Crystal & Space group & Theory & Result \\
\hline
KInI₂ & Pnma & an independent-particle absorption spectrum (r²SCAN, shifted to HSE06's gap) & calculated absorption onset relative to the band gap 0.11 eV; 589 nm birefringence 1.111 \\
KScGe₂O₆ & C2/c & an independent-particle absorption spectrum (r²SCAN, shifted to HSE06's gap) & calculated absorption onset relative to the band gap 0.34 eV; 589 nm birefringence 0.052; refractive index at 589 nm 1.78 \\